Simulation summary

crystal  space group  functional  remark  maximum p-type power factor (direction-averaged, from a model fitted to full matrix elements) [μW/(cm K²)]
SrTi2O5  Cmcm  a model fitted to full electron-phonon transport (PBEsol, on bands fitted to HSE06's)  not converged  6.4
CdGeO3 ilmenite  R-3  a model fitted to full electron-phonon transport (PBEsol, on bands fitted to HSE06's)  -  11